First-principles data

| compound | space group | system | theory | remark | result |
|---|---|---|---|---|---|
| MgMoO4·H2O | P-1, triclinic | point defect Mn_Mg | r²SCAN with HSE06 band edges | - | unpaired electrons (charge +2) 3; unpaired electrons (charge +1) 4; unpaired electrons (charge 0) 5 |
| Li4P2S6 | P-3m1 | Cl on S's site, site 6i at 0.23 0.77 0.24 | r²SCAN with HSE06 band edges | - | unpaired electrons (charge +1) 0.00; unpaired electrons (charge 0) 1; unpaired electrons (charge -1) 0.00 |
| HgCu2SiSe2S2 | Fmm2, orthorhombic | point defect N_Se | r²SCAN with HSE06 band edges | further charges may be stable | unpaired electrons (charge 0) 1; unpaired electrons (charge -1) 0.00 |
| Nb2Cs5S4Cl9 | Immm, orthorhombic | point defect H_i | r²SCAN+rVV10 with HSE06 band edges | - | unpaired electrons (charge +1) 0.00; unpaired electrons (charge 0) 1; unpaired electrons (charge -1) 0.00 |
| 4H-SiC | - | point defect Mo_i | r²SCAN with HSE06 band edges | - | unpaired electrons (charge +4) 0.00; unpaired electrons (charge +3) 1; unpaired electrons (charge +1) 1; unpaired electrons (charge 0) 0.00 |
| chalcopyrite GaAgSe2 | I-42d, tetragonal | point defect Ga_Se | r²SCAN+rVV10 with HSE06 band edges | further charges may be stable | unpaired electrons (charge +3) 0.00; unpaired electrons (charge +1) 0.00; unpaired electrons (charge 0) 1; unpaired electrons (charge -1) 0.00 |
| alpha-GeTe | R3m, rhombohedral | point defect Ni_Ge | r²SCAN+rVV10 with HSE06 band edges | - | unpaired electrons (charge 0) 2; unpaired electrons (charge -2) 0.00 |
| chalcopyrite AlCuTe2 | - | point defect Va_Te | r²SCAN+rVV10 with HSE06 band edges | further charges may be stable | unpaired electrons (charge +2) 0.00; unpaired electrons (charge 0) 0.00; unpaired electrons (charge -1) 1; unpaired electrons (charge -2) 0.00 |
| ordered Cd0.5Zn0.5Se | P3m1, trigonal | point defect Va_Cd | r²SCAN+rVV10 with HSE06 band edges | further charges may be stable | unpaired electrons (charge +2) 0.00; unpaired electrons (charge -1) 1; unpaired electrons (charge -2) 0.00 |
| GaAgGeS4 | I-4, tetragonal | point defect Sr_Ag | r²SCAN with HSE06 band edges | - | unpaired electrons (charge +1) 0.00; unpaired electrons (charge 0) 1; unpaired electrons (charge -1) 0.00; unpaired electrons (charge -3) 0.00 |
| fergusonite NbYO4 | C2/c, monoclinic | point defect Va_O, site 8f at 0.25 0.47 0.2 | r²SCAN with HSE06 band edges | further charges may be stable | unpaired electrons (charge +2) 0.00; unpaired electrons (charge +1) 1; unpaired electrons (charge 0) 0.00; unpaired electrons (charge -1) 1 |
| alpha-ZrI2 | - | point defect Se_I, site 2e at 0.95 0.25 0.65 | r²SCAN+rVV10 with HSE06 band edges | - | unpaired electrons (charge 0) 1; unpaired electrons (charge -1) 0.00 |
| TiF4 | Pnma | interstitial Li | r²SCAN+rVV10 with HSE06 band edges | further charges may be stable | unpaired electrons (charge +1) 0.00; unpaired electrons (charge 0) 1 |
| SnAlSbO6 | P-31c, trigonal | point defect W_Sb | r²SCAN with HSE06 band edges | further charges may be stable | unpaired electrons (charge +1) 0.00; unpaired electrons (charge 0) 1 |
| BaAsSe3 | P2_1/c, monoclinic | point defect P_Se, site 4e at 0.36 0.5 0.27 | r²SCAN+rVV10 with HSE06 band edges | - | unpaired electrons (charge +1) 0.00; unpaired electrons (charge 0) 1; unpaired electrons (charge -1) 0.00 |
| Y3LuO6 | C2, monoclinic | point defect Va_O, site 4c at 0.14 0.38 0.26 | r²SCAN with HSE06 band edges | - | unpaired electrons (charge +2) 0.00; unpaired electrons (charge +1) 1; unpaired electrons (charge 0) 0.00; unpaired electrons (charge -1) 1 |
| Mg3Si6P8 | P4332 | C on P's site, site 8c at 0.35 0.35 0.35 | r²SCAN with HSE06 band edges | - | unpaired electrons (charge +1) 0.00; unpaired electrons (charge 0) 1; unpaired electrons (charge -1) 0.00 |
| SrS2C2N2 | C2/c, monoclinic | point defect N_S | r²SCAN with HSE06 band edges | - | unpaired electrons (charge +1) 0.00; unpaired electrons (charge 0) 1; unpaired electrons (charge -1) 0.00 |
| Nb3SBr7 | P3m1 | O on Br's site, site 3d at 0.83 0.17 0.73 | r²SCAN+rVV10 with HSE06 band edges | - | unpaired electrons (charge +1) 0.00; unpaired electrons (charge 0) 1; unpaired electrons (charge -1) 0.00 |
| RuPS | P21/c | S vacancy | r²SCAN with HSE06 band edges | - | unpaired electrons (charge +2) 0.00; unpaired electrons (charge +1) 1; unpaired electrons (charge -1) 1; unpaired electrons (charge -2) 0.00 |
| LiVO5Te | P2_12_12_1, orthorhombic | point defect Te_Li | r²SCAN with HSE06 band edges | - | unpaired electrons (charge +5) 0.00; unpaired electrons (charge +3) 0.00; unpaired electrons (charge +2) 1; unpaired electrons (charge +1) 0.00; unpaired electrons (charge 0) 1; unpaired electrons (charge -1) 0.00 |
| monoclinic ZrO2 | - | point defect Cl_O, site 4e at 0.43 0.17 0.66 | r²SCAN with HSE06 band edges | - | unpaired electrons (charge +1) 0.00; unpaired electrons (charge 0) 1; unpaired electrons (charge -1) 0.00 |
| wolframite-type ScTaO4 | P2/c | interstitial O | r²SCAN with HSE06 band edges | - | unpaired electrons (charge +3) 1; unpaired electrons (charge +2) 0.00; unpaired electrons (charge +1) 1; unpaired electrons (charge 0) 0.00; unpaired electrons (charge -2) 0.00 |
| monoclinic SiAs | C2/m | Si vacancy, site 4i at 0.37 0 0.59 | r²SCAN+rVV10 with HSE06 band edges | further charges may be stable | unpaired electrons (charge 0) 0.00; unpaired electrons (charge -1) 1; unpaired electrons (charge -2) 0.00 |
| ordered GaSb0.25As0.75 | P-43m, cubic | point defect Sb_i | r²SCAN+rVV10 with HSE06 band edges | - | unpaired electrons (charge +1) 0.00; unpaired electrons (charge 0) 1; unpaired electrons (charge -1) 0.00 |
| baddeleyite TiO2 | - | point defect Li_i | r²SCAN with HSE06 band edges | further charges may be stable | unpaired electrons (charge +1) 0.00; unpaired electrons (charge 0) 1 |
| Sr2BaO3 | P-3m1, trigonal | point defect Va_O, site 2d at 1/3 2/3 0.82 | r²SCAN with HSE06 band edges | further charges may be stable | unpaired electrons (charge +2) 0.00; unpaired electrons (charge +1) 1; unpaired electrons (charge 0) 0.00 |
| luzonite-type In0.75Ga0.25As | P-43m, cubic | point defect Co_Ga | r²SCAN+rVV10 with HSE06 band edges | further charges may be stable | unpaired electrons (charge -1) 3 |
| Al2GaAs3 | Cc, monoclinic | point defect As_i | r²SCAN with HSE06 band edges | further charges may be stable | unpaired electrons (charge +3) 0.00; unpaired electrons (charge +1) 0.00; unpaired electrons (charge 0) 1; unpaired electrons (charge -1) 0.00 |
| B-Ta2O5 | C2/c, monoclinic | point defect Ag_Ta | r²SCAN with HSE06 band edges | further charges may be stable | unpaired electrons (charge +3) 1; unpaired electrons (charge 0) 0.00; unpaired electrons (charge -1) 1; unpaired electrons (charge -3) 1; unpaired electrons (charge -4) 0.00 |
| In2Se2S | C2/m, monoclinic | point defect Sn_In, site 4i at 0.12 0 0.44 | r²SCAN+rVV10 with HSE06 band edges | The perfect crystal gains by a distortion that a defect or a carrier set off in another calculation, so it is probably unstable at 0 K, and these numbers are for the undistorted form | unpaired electrons (charge +1) 0.00; unpaired electrons (charge 0) 1; unpaired electrons (charge -1) 0.00 |
| ordered GeSe0.5S0.5 | Pmc2_1, orthorhombic | point defect Va_Se | r²SCAN+rVV10 with HSE06 band edges | - | unpaired electrons (charge +2) 0.00; unpaired electrons (charge +1) 1; unpaired electrons (charge 0) 0.00 |